Computed values

| compound | space group | functional | result |
|---|---|---|---|
| Ca12Ti11Si(BO3)24 | P-1 | r2SCAN | unit cell volume (Z = 1) 1242 Å³ |
| ilmenite-type magnesium metasilicate | - | HSE06 | unit cell volume (hexagonal axes, 30 atoms) 262.2 Å³ |